{"formula": "tetragonal Zn4MgSc3", "sg": "I4/mmm", "xc": "r²SCAN", "phonon energy at 50% accumulation of the 77 K electrical resistivity [meV]": 12}